Computed values

compound	symmetry	functional	result
tetragonal AlLa2Y intermetallic	P4mm, no. 99	rMS-RPBEl	volume of the conventional unit cell 124.2 Å³; number of atoms in the cell 4; volume per atom 31.05 Å³
Cs2AgVS4	Fddd	PBE+U	unit cell volume (64 atoms) 2103 Å³
LaZnGa2Al4	P4/mmm	PBEsol	unit-cell volume 151.7 Å³; number of atoms in the cell 8
Al3NP2	P3m1	PET-MAD-S 1.6+D3(BJ) (machine-learned potential)	cell volume V (6 atoms) 99.95 Å³
cubic Ag6NBr3	Fm-3m, no. 225	PBE+D4	cell volume V (40 atoms) 873.6 Å³; volume per atom 21.84 Å³
trigonal hafnium niobium carbide (Hf2NbC3)	P-3m1, no. 164	MACE-MPA-0 (machine-learned potential)	unit-cell volume 72.86 Å³; number of atoms in the cell 6; volume per atom 12.14 Å³
hexagonal lead telluride (PbTe)	P63/mmc, no. 194	HSE06	unit-cell volume (Z = 2) 140.7 Å³
CsSr2SbO	P4/mmm	MACE-MPA-0 (machine-learned potential)	volume of the conventional unit cell 151.8 Å³; number of atoms in the cell 5
trigonal TmGeO	P-3m1, no. 164	r2SCAN	unit cell volume 202.8 Å³; number of formula units Z 4
As2S2Se	R-3m	r2SCAN+D3(BJ)	unit cell volume (hexagonal axes, 15 atoms) 316.3 Å³
orthorhombic SnSb2O5	Pnma, no. 62	r2SCAN+rVV10	volume of the conventional unit cell 488.0 Å³; number of formula units Z 4; volume per atom 15.25 Å³
B33 ZrNi	-	rVV10	cell volume V (Z = 4) 136.6 Å³
TiCu2Al	Pm-3m	SevenNet-l3i5 (machine-learned potential)	cell volume 221.6 Å³; number of atoms in the cell 16
KAgBr2	P4/mmm	r2SCAN	volume of the unit cell 117.6 Å³; number of atoms in the cell 4
triclinic C16H12Cl2O2S	P-1, no. 2	r2SCAN+rVV10	unit cell volume 697.0 Å³; number of atoms in the cell 66
monoclinic magnesium vanadium oxide (MgV3O9)	C2/c, no. 15	r2SCAN+U	unit-cell volume 827.8 Å³; number of formula units Z 4
NaAuTe	P63/mmc	r2SCAN	unit-cell volume 159.8 Å³; number of atoms in the cell 6
tetragonal gold copper gallium sulfide (AuCu2GaS4)	I-42m, no. 121	r2SCAN	unit cell volume 305.5 Å³; number of atoms in the cell 16; volume per atom 19.09 Å³
orthorhombic lanthanum manganese arsenide (LaMnAs)	Amm2, no. 38	PBE	unit cell volume 136.2 Å³; number of atoms in the cell 6
tetragonal Ag5Bi4Se4S5	I4/mmm, no. 139	r2SCAN+rVV10	cell volume V 814.0 Å³; number of atoms in the cell 36
hexagonal calcium zirconium boride (CaZrB4)	P6/mmm, no. 191	PET-OMat-S (machine-learned potential)	unit cell volume (Z = 1) 67.42 Å³; volume per atom 11.24 Å³
Mg2Zn3Se4Te	Imm2	LDA	volume of the unit cell (20 atoms) 485.2 Å³; volume per atom 24.26 Å³
orthorhombic tin lead silicide (Sn2Pb5Si)	Pmm2, no. 25	r2SCAN	volume of the conventional unit cell (8 atoms) 297.2 Å³
HgCd3STe3	R3m	HSE06	unit-cell volume (hexagonal axes) 785.9 Å³; number of formula units Z 3
orthorhombic ordered Ga0.25Al0.75As	Amm2, no. 38	PBEsol	unit-cell volume (16 atoms) 364.8 Å³
trigonal ordered Sn1.25Si0.75Pb	P3m1, no. 156	r2SCAN	cell volume (12 atoms) 396.9 Å³; volume per atom 33.07 Å³
trigonal NiCu10Al3 intermetallic	P3m1, no. 156	PBEsol	volume of the unit cell 168.6 Å³; number of atoms in the cell 14
orthorhombic In2Ga3P4As	Imm2, no. 44	PBEsol	cell volume V 451.2 Å³; number of formula units Z 2
monoclinic Pd6Au5In intermetallic	P2/m, no. 10	HSE06	cell volume V (12 atoms) 197.1 Å³
tetragonal NbSn2 intermetallic	I4/mcm, no. 140	HSE06	conventional cell volume (12 atoms) 265.9 Å³; volume per atom 22.16 Å³
triclinic (As4S5)(S8)3	P1, no. 1	r2SCAN+rVV10	volume of the unit cell 885.4 Å³; number of atoms in the cell 33; volume per atom 26.83 Å³
δ-YH2	Fm-3m	optB88-vdW	unit cell volume (12 atoms) 138.1 Å³